DFT results

Formula, Symmetry, Functional, Long-wavelength refractive index, Optical permittivity ε_opt, RI at 589 nm, Static electronic birefringence, Δn at 589 nm, Absorption threshold for vertical transitions at α = 1 μm⁻¹ [eV]
Li2TlSbBr6, R-3, r2SCAN shifted to the HSE06 gap + SOC, 2.13, 4.52, 2.29, 0.029, 0.037, 2.64